Computed values

- Ca<sub>5</sub>Ru<sub>2</sub>N<sub>6</sub> (C2/c): PBEsol+DMFT at 600 K, paramagnetic mass enhancement by DMFT 1.14, electronic heat capacity coefficient γ by DMFT, per formula unit 11.5 mJ/(mol K²), instantaneous local moment by DMFT 1.58 μB, lasting local moment by DMFT 0.19 μB, paramagnet's gap by DMFT 0.0 eV